Computed values

Within PET-MAD, harmonic, at constant volume, on a structure that the potential relaxed and DFT didn't, Ir₅Ta₃Sc₂ (P2₁/m, no. 11) is found to have a harmonic heat capacity at 298 K by a learned potential of 238 J/(mol K).
SnZrSiO₆ (C2/m, no. 12) was studied in PET-MAD, harmonic, at constant volume, on a structure that the potential relaxed and DFT didn't, where its harmonic heat capacity at 298 K by a learned potential equals 155.7 J/(mol K).
Within a learned potential, harmonic, at constant volume, without any electrons' part, on a structure that the potential relaxed and DFT didn't, BaY3Cu4 (Pmmm) (element: Ba) is found to have a harmonic heat capacity at 298 K by a learned potential of 193.6 J/(mol K).
Within a learned potential, harmonic, at constant volume, without any electrons' part, on a structure that the potential relaxed and DFT didn't, Sn₈Al₁₅FeO₃₂ (P1, no. 1) is found to have a harmonic heat capacity at 298 K by a learned potential of 980 J/(mol K).
Cu₂PtSc₃ (P3̄m1, no. 164) was studied in a learned potential, harmonic, at constant volume, without any electrons' part, on a structure that the potential relaxed and DFT didn't, where its harmonic heat capacity at 298 K by a learned potential equals 142.2 J/(mol K).
Al₂Pd₂La (P4/nmm, no. 129) was studied in a learned potential, harmonic, at constant volume, without any electrons' part, on a structure that the potential relaxed and DFT didn't, where its harmonic heat capacity at 298 K by a learned potential equals 117.0 J/(mol K).
Within a learned potential, harmonic, at constant volume, without any electrons' part, on a structure that the potential relaxed and DFT didn't, ScGeNbN4 (P41) is found to have a harmonic heat capacity at 298 K by a learned potential of 123.2 J/(mol K).
Within a learned potential, harmonic, at constant volume, without any electrons' part, on a structure that the potential relaxed and DFT didn't, K2Na2SrFe3P4O16 (P21/c) is found to have a harmonic heat capacity at 298 K by a learned potential of 493 J/(mol K).
CuAg₂AsO₄ (P1, no. 1) was studied in a learned potential, harmonic, at constant volume, without any electrons' part, on a structure that the potential relaxed and DFT didn't, where its harmonic heat capacity at 298 K by a learned potential equals 160.0 J/(mol K).
GaAuTi₂ (Cmcm, no. 63) was studied in PET-OMat, harmonic, at constant volume, on a structure that the potential relaxed and DFT didn't, where its harmonic heat capacity at 298 K by a learned potential equals 94.8 J/(mol K).
Within a learned potential, harmonic, at constant volume, without any electrons' part, on a structure that the potential relaxed and DFT didn't, RbBiO3 (Pm-3m) is found to have a harmonic heat capacity at 298 K by a learned potential of 109.0 J/(mol K).
WGa₂N₄ (I4̄2d, no. 122) was studied in PET-MAD, harmonic, at constant volume, on a structure that the potential relaxed and DFT didn't, where its harmonic heat capacity at 298 K by a learned potential equals 121.8 J/(mol K).
Within a learned potential, harmonic, at constant volume, without any electrons' part, on a structure that the potential relaxed and DFT didn't, Al₃Pd₃Y₂Ca (Amm2, no. 38) (element: Al) is found to have a harmonic heat capacity at 298 K by a learned potential of 212.4 J/(mol K).
Ni₄MoP (P2₁/m, no. 11) was studied in PET-OMat, harmonic, at constant volume, on a structure that the potential relaxed and DFT didn't, where its harmonic heat capacity at 298 K by a learned potential equals 135.6 J/(mol K).
MnNiLa₂O₆ (R32, no. 155) was studied in a learned potential, harmonic, at constant volume, without any electrons' part, on a structure that the potential relaxed and DFT didn't, where its harmonic heat capacity at 298 K by a learned potential equals 198 J/(mol K).
CuY₃O₅ (P2₁/m, no. 11) was studied in PET-MAD, harmonic, at constant volume, on a structure that the potential relaxed and DFT didn't, where its harmonic heat capacity at 298 K by a learned potential equals 181.8 J/(mol K).
MoBaS₃ (P2₁/m, no. 11) was studied in PET-MAD, harmonic, at constant volume, on a structure that the potential relaxed and DFT didn't, where its harmonic heat capacity at 298 K by a learned potential equals 112.0 J/(mol K).
Within PET-OMat, harmonic, at constant volume, on a structure that the potential relaxed and DFT didn't, SrZnNiO3 (Pmc21) is found to have a harmonic heat capacity at 298 K by a learned potential of 128.4 J/(mol K).
CoMgB₄ (Cmmm, no. 65) was studied in a learned potential, harmonic, at constant volume, without any electrons' part, on a structure that the potential relaxed and DFT didn't, where its harmonic heat capacity at 298 K by a learned potential equals 94.2 J/(mol K).
Within a learned potential, harmonic, at constant volume, on a structure that the potential relaxed and DFT didn't, Ca₂Sr₂Li₂Ge₂Te₄Se₃ (R3̄m, no. 166) is found to have a harmonic heat capacity at 298 K by a learned potential of 357 J/(mol K).
Sc2GaO4 (C2/m) was studied in PET-MAD, harmonic, at constant volume, on a structure that the potential relaxed and DFT didn't, where its harmonic heat capacity at 298 K by a learned potential equals 134.4 J/(mol K).
Within PET-MAD, harmonic, at constant volume, on a structure that the potential relaxed and DFT didn't, ZrSeF2 (P-1) is found to have a harmonic heat capacity at 298 K by a learned potential of 87.2 J/(mol K).
Within a learned potential, harmonic, at constant volume, on a structure that the potential relaxed and DFT didn't, In₂AgPSe₂ (I4̄m2, no. 119) (element: Ag) is found to have a harmonic heat capacity at 298 K by a learned potential of 140.4 J/(mol K).
Nb₂Ba₂O₇ (Ima2, no. 46) was studied in a learned potential, harmonic, at constant volume, without any electrons' part, on a structure that the potential relaxed and DFT didn't, where its harmonic heat capacity at 298 K by a learned potential equals 217 J/(mol K).
Al₄BeCo₂ (Cmmm, no. 65) was studied in a learned potential, harmonic, at constant volume, on a structure that the potential relaxed and DFT didn't, where its harmonic heat capacity at 298 K by a learned potential equals 148.4 J/(mol K).
Within PET-OMat, harmonic, at constant volume, on a structure that the potential relaxed and DFT didn't, GaMoLa (Pmmn, no. 59) is found to have a harmonic heat capacity at 298 K by a learned potential of 72.3 J/(mol K).
Ni3AlSn (P2/m) was studied in PET-MAD, harmonic, at constant volume, on a structure that the potential relaxed and DFT didn't, where its harmonic heat capacity at 298 K by a learned potential equals 114.5 J/(mol K).
Ag2CuSbO4 (P21/c) was studied in PET-MAD, harmonic, at constant volume, on a structure that the potential relaxed and DFT didn't, where its harmonic heat capacity at 298 K by a learned potential equals 164.0 J/(mol K).
Within PET-MAD, harmonic, at constant volume, on a structure that the potential relaxed and DFT didn't, TiNbSn2 (Pm) is found to have a harmonic heat capacity at 298 K by a learned potential of 94.8 J/(mol K).
MoCu₄O₅ (Cm, no. 8) was studied in PET-MAD, harmonic, at constant volume, on a structure that the potential relaxed and DFT didn't, where its harmonic heat capacity at 298 K by a learned potential equals 195 J/(mol K).
Sn₄Sc₃B (P2/c, no. 13) was studied in PET-MAD, harmonic, at constant volume, on a structure that the potential relaxed and DFT didn't, where its harmonic heat capacity at 298 K by a learned potential equals 181.6 J/(mol K).
Within a learned potential, harmonic, at constant volume, on a structure that the potential relaxed and DFT didn't, Ag₃Rb₁₁O₅ (R3m, no. 160) is found to have a harmonic heat capacity at 298 K by a learned potential of 458 J/(mol K).